DFT results

| formula | symmetry | functional | mean electron effective mass [m_e] |
|---|---|---|---|
| Hg$_4$PbF$_{10}$ | I4/m, no. 87 | DFT (r2SCAN) | 1.40 |
| BeSb2 | C2/c | r²SCAN+rVV10 | 0.36 |